First-principles data

formula; space group; theory; result
full-Heusler Pd2MgSb; -; r2SCAN; "unit cell volume 273.4 Å³; number of formula units Z 4"
VTaO4; I41md, no. 109; r²SCAN+U; unit cell volume (24 atoms) 266.4 Å³
NiSeO4; Cmcm; PBE; unit cell volume (24 atoms) 290.6 Å³
LaScN2; P63/mmc; r2SCAN; "unit cell volume 114.6 Å³; number of atoms in the cell 8; volume per atom 14.33 Å³"
VAuCuO5; Cmme, no. 67; r²SCAN+U; "unit cell volume 448.6 Å³; number of atoms in the cell 32; volume per atom 14.02 Å³"
BiSb3Te6; Pm, no. 6; r²SCAN+D3(BJ); unit cell volume (10 atoms) 333.6 Å³
Ba8SbP3; Amm2, no. 38; PBEsol; unit cell volume (24 atoms) 853.3 Å³
Ac2GeI2; R-3m, no. 166; r²SCAN+D4; "unit cell volume (hexagonal axes) 618.6 Å³; number of atoms in the cell 15"